Crystal, Symmetry, Case, Functional, Remark, Result, experiment
CaCu4P2, P42/mnm, -, G₀W₀@r2SCAN, -, hot-electron lifetime at 2 eV (G0W0) 10.6 fs; inelastic mean free path (IMFP) of 2 eV electrons from G₀W₀ 6.9 nm; inelastic mean free path (IMFP) of 5 eV electrons from G₀W₀ 1.5 nm; hot-hole lifetime at 2 eV (G0W0) 8.5 fs; inelastic scattering length of holes at 2 eV in the G0W0 approximation 2.5 nm, -
Hg2SO4, P2/c, -, r2SCAN+rVV10, -, Pugh's ductility index (B/G) 3.00; compressional wave velocity 3.13 km s⁻¹; transverse acoustic velocity 1.50 km s⁻¹; vm 1.69 km s⁻¹; Debye temperature θD 198 K; minimum lattice contribution to the thermal conductivity 0.53 W/(m K), -
sigma-phase Nb2Al, -, at T = 300 K, DFT-r2SCAN, "metallic, and in good metals electrons carry most of the heat; the lattice part leaves out scattering by electrons, so may be too high", lattice thermal conductivity (kL) 18 W/(m K); lattice thermal conductivity without isotope scattering 18 W/(m K); lattice thermal conductivity κL for 100 nm grains 8.6 W/(m K); lattice contribution to the thermal diffusivity 7.9 mm²/s; heat capacity at constant volume (Cv) 2.21 MJ/(m³ K); Cv-weighted anharmonic phonon linewidth as % of frequency 0.65, thermal conductivity = 11.8 W/(m K)
SiP2O7, "P63/m, #176", vanadium replacing Si, r2SCAN with HSE06 band edges, -, unpaired electron count at charge +1 0.00; unpaired electron count at charge 0 1; unpaired electron count at charge -1 2; unpaired electron count at charge -2 3, -
LuScV2O8, I-4m2, -, WC, -, E_f -3.2 eV atom⁻¹, -
FeMoO4 (iron molybdenum oxide), "C2, #5", -, r2SCAN+U, -, Néel temperature 16 K; magnetic transition temperature from mean-field theory (MFT) 64 K; paramagnetic Curie temperature θp -36 K, "FeMoO4 (high-pressure modification (triclinically distorted NiWO4 type), P-1): Néel temperature = 45 K (magnetic susceptibility and Mössbauer)"
Sc6BBi2, "Fm-3m, #225", -, DFT-r2SCAN, -, average Bader volume per Sc atom 15.3 Å³; average Bader volume per B atom 21.4 Å³; average Bader volume per Bi atom 42.6 Å³, -
a-Sb40Se34Te26, -, -, r2SCAN+rVV10, a learned potential made the glass, electronic contribution to the dielectric constant 14.5; static dielectric constant ε0 47.5, -
Ca(AsF6)2, "P-4m2, #115", holes, HSE06+SOC, "The holes are so heavy that they may hop rather than move in bands, which the calculation assumes", maximum power factor per unit relaxation time (PF/τ) at 300 K 17 ×10¹⁰ W/(m K² s); maximum power factor per unit relaxation time (PF/τ) at 600 K 22 ×10¹⁰ W/(m K² s); maximum power factor per unit relaxation time (PF/τ) at 900 K 23 ×10¹⁰ W/(m K² s), -
CaFe2O4-type BaHo2O4, -, -, DFT-r2SCAN, -, heat capacity per unit mass at constant volume and 298 K 0.279 kJ/(kg K), -
WO3 (tungsten oxide), "P21/c, #14", temperature: 300, Boltzmann equation in r2SCAN+U, -, "average lattice thermal conductivity at 300 K from the Boltzmann transport equation with r2SCAN+U 8.57 W/(m K); lattice thermal conductivity along the least conductive direction at 300 K (BTE, r2SCAN+U) 6.02 W/(m K); lattice thermal conductivity anisotropy κ_max/κ_min at 300 K (r2SCAN+U, BTE) 1.84; average phonon linewidth-to-frequency ratio at 300 K from the Boltzmann transport equation with r2SCAN+U 1.80 %; relative contribution of phonon coherences to the lattice thermal conductivity at 300 K (BTE, r2SCAN+U) 6.17 %", -
CsSrP, P4/nmm, -, DFT-r2SCAN, -, softest optical mode frequency at q = 0 (negative if unstable) 33.40 cm⁻¹, -
Sc2Zr3NbN6 (scandium zirconium niobium nitride), "C2/m, #12", -, DFT-r2SCAN, -, "plasma energy ħω_p 5.17 eV; rms Fermi velocity ⟨v_F²⟩^(1/2) 6.74 ×10⁵ m/s; λ × ρ0 13.2 ×10⁻¹⁶ Ω m²; ωp,min 3.96 eV; ωp,max 6.58 eV; ρλ along the most favorable axis 8.59 ×10⁻¹⁶ Ω m²", -
Ba2YAg5Se6, C2/m, -, r2SCAN+rVV10, -, effective electron mass in the b direction 0.32 m_0; electron effective mass along a direction 17° from [100] 0.73 m_0; electron mass 17° off the ab-plane normal 2.5 m_0, -
Pb2O3, R-3, "(01-18) surface, ending in Pb over half a plane of O, half a plane of O, Pb, half a plane of O, Pb, half a plane of O, Pb, 2 O and Pb, from the bulk band edges", DFT-r2SCAN, -, VBM depth below vacuum 5.8 eV, -
intermetallic MnNi6Sn, "P-6m2, #187", -, DFT-r2SCAN, -, volume 12 Å³ per atom, -